orthorhombic La2RhPdB2N2 (C222, no. 21)
functional: r²SCAN+D3(BJ)-ATM
density of states within about 0.4 eV of the Fermi energy: 0.297 states/eV per atom
ΔE vs. P-4m2 order: -5.707 meV/atom

rhombohedral LaY2ScIn4 (R-3m, no. 166), neutral antisite In on the Y sublattice, supercell of 32 atoms
functional: DFT-r2SCAN
density of states within about 0.4 eV of the Fermi energy: 0.648 states/eV per atom

Sc2Mn3Fe (P63/mmc), neutral Sc-on-Fe antisite, 36-atom cell
functional: HSE12
density of states within about 0.4 eV of the Fermi energy: 0.469 states/eV per atom
DOS spin polarization near E_F: -42.54 %
net spin magnetisation per cell: 61.71 Bohr magnetons
max. atomic spin moment m_s: 3.626 Bohr magnetons

tetragonal Zr5GaGe2 (I4/mcm, no. 140), cell parameters taken from Zr5GaSn2
functional: DFT-r2SCAN
density of states within about 0.4 eV of the Fermi energy: 0.891 states/eV per atom